Computed values

A15 trivanadium silicide
functional: vdW-DF2
unit cell volume: 108.6 Å³
number of formula units Z: 2

ordered Ta₀.₅Nb₀.₅W₃ in P4/mmm, #123
functional: GGA-PBEsol
remark: doubtful: it relaxed to a cell whose proportions differ from the given one's by over 8%
unit cell volume (8 atoms): 128.5 Å³

orthorhombic α-copper thiocyanate
functional: optB88-vdW
unit cell volume (Z = 8): 526.4 Å³

NbO₂ (niobium dioxide) in P4₂/n, #86
functional: r²SCANh
unit cell volume: 688.3 Å³
number of formula units Z: 16

Mg2CuAlTe4 in I-42m
functional: r²SCAN
unit cell volume: 487.6 Å³
number of atoms in the cell: 16
volume per atom: 30.48 Å³

GaCuBr₄ in P4̄2c, #112
functional: r²SCAN+rVV10
unit cell volume (12 atoms): 334.9 Å³

IrGa₅Si₃O₁₅ in P1̄, #2
functional: HSE
unit cell volume: 553.4 Å³
number of atoms in the cell: 48

ordered SnS₀.₂Se₀.₈ in Immm, #71
functional: PET-MAD-S 1.6 (machine-learned potential)
unit cell volume: 537.7 Å³
number of atoms in the cell: 20
volume per atom: 26.89 Å³

IrIn5 in I4/mcm
functional: r²SCAN
unit cell volume: 546.0 Å³
number of formula units Z: 4

Pb2Sb2O4IBr in Pm
functional: GGA-PBEsol
unit cell volume (10 atoms): 229.4 Å³

Sn₂Se₃ (tin sesquiselenide) in R3̄m, #166
functional: PBEsol+D3(BJ)
unit cell volume (hexagonal axes): 360.0 Å³
number of formula units Z: 3

PbGe₃ in I4̄2d, #122
functional: SCAN
unit cell volume (16 atoms): 431.3 Å³
volume per atom: 26.96 Å³

RhNdH₆ in R3̄m, #166
functional: r²SCAN
unit cell volume (hexagonal axes, Z = 3): 212.4 Å³

Al₂In₂P₃As in Cm, #8
functional: GGA-PBEsol
unit cell volume: 375.0 Å³
number of formula units Z: 2

GaInSeTe in Cm, #8
functional: PET-OMAD-S+D3(BJ) (machine-learned potential)
remark: doubtful: it relaxed to a cell whose proportions differ from the given one's by over 8%
unit cell volume: 196.1 Å³
number of formula units Z: 2

CuAu-I ordered GaInAs₂ in P4̄m2, #115
functional: r²SCAN+rVV10
unit cell volume: 100.9 Å³
number of formula units Z: 1